First-principles data

Si5CGe4 (space group No. 82) / PBEsol / unit cell volume (20 atoms): 367.6 Å³
Cu4MgHgSn2Se4Te4 (space group No. 38) / r2SCAN / unit cell volume (32 atoms): 869.6 Å³
SnVS4 (space group No. 160) / HSE06+D3(BJ) / unit cell volume (hexagonal axes): 337.9 Å³ / number of atoms in the cell: 18
KNaLi2S2 (space group P4mm) / r2SCAN / unit cell volume: 118.6 Å³ / number of atoms in the cell: 6 / volume per atom: 19.77 Å³